Simulation summary

Within r2SCAN+rVV10, hexagonal Ni14In7WTe14 in No. 176 is found to have a cell volume V (Z = 2) of 1453 Å³. Within DFT-LDA, tetragonal SrCuSb in No. 129 is found to have a cell volume V (6 atoms) of 143.4 Å³. monoclinic Tl3InSb2Se6 in No. 12 was studied in r2SCAN+rVV10, where its cell volume V (24 atoms) equals 665.3 Å³. orthorhombic HfCuZn in No. 71 was studied in r2SCAN meta-GGA, where its cell volume V (Z = 4) equals 187.8 Å³. Within HSE12s, rhombohedral Y2VAu3 in No. 166 is found to have a cell volume V (hexagonal axes, 18 atoms) of 381.3 Å³. Within r2SCAN meta-GGA, orthorhombic MgBe2Se3 in No. 43 is found to have a cell volume V (Z = 16) of 1914 Å³ and a volume per atom of 19.94 Å³. tetragonal In2BAlN4 in No. 82 was studied in r2SCAN meta-GGA, where its cell volume V (16 atoms) equals 178.4 Å³ and its volume per atom equals 11.15 Å³. Within DFT (PBEsol), orthorhombic TiFeO3 in No. 38 is found to have a cell volume V (Z = 2) of 113.9 Å³.